First-principles data

## rubidium barium chromium sulfide (RbBaCrS4) (P2_1/m, No. 11)
r2SCAN+rVV10 results
Ba 5d projected DOS at the Fermi level (states/eV per Ba atom): 0.084
Cr 3d projected DOS at the Fermi level (states/eV per Cr atom): 1.16
S 3p projected DOS at the Fermi level (states/eV per S atom): 0.28

## chromium monoboride (Cmcm, No. 63), +3.6% shear strain between [100] and [010]
DFT (r2SCAN) results
lowest zone-center optical phonon frequency (negative if imaginary): 285.2 cm-1